GeBSe4 [I4_1/a, #88] by r2SCAN+rVV10 -> exfoliation energy 18.2 meV/Å², exfoliation energy 71 meV/atom, layer states at Fermi level 0.45 per eV per atom, layer work function 5.16 eV, layer thickness between outermost nuclei 2.81 Å
NaUBr4 [C2/m, #12] by r2SCAN+rVV10 -> exfoliation energy 9.8 meV/Å², exfoliation energy 53 meV/atom, exfoliation energy from a better stacking 10.3 meV/Å²